{"compound": "rhombohedral Sn4Pd2Ni", "space_group": "R-3m, no. 166", "method": "isotropic Eliashberg theory in r²SCAN", "r2SCAN superconducting transition temperature from isotropic Eliashberg theory [K]": 0.0}
{"compound": "tetragonal PdMg", "space_group": "P4/mmm, no. 123", "method": "isotropic Eliashberg theory in r²SCAN", "r2SCAN superconducting transition temperature from isotropic Eliashberg theory [K]": 0.0}